Computed values

Formula & Space group & Method & Remark & Total spin moment [μB/formula unit] \\
\hline
TiSi2 & Fm-3m & PBEsol & - & 0.24 \\
NdPt2B2C & I4/mmm & r²SCAN+rVV10 & 4f moments left out & 0.00 \\
monoclinic PdMoO4 & C2/c, no. 15 & r²SCAN+U & - & 0.00 \\
orthorhombic CaCdBe(SO4)F4 & Amm2, no. 38 & r2SCAN & - & 0.00 \\